DFT results

We ran HSE on trigonal K<sub>2</sub>Sn<sub>6</sub>Si<sub>2</sub>B<sub>19</sub>N<sub>19</sub>PF<sub>27</sub> in P3 and found that its unit cell volume (Z = 1) is 1385 Å³ and its volume per atom is 18.23 Å³.
When KGe2N3 in Cmc21 is calculated with r²SCAN, the unit cell volume (Z = 4) is 313.2 Å³ and the volume per atom is 13.05 Å³.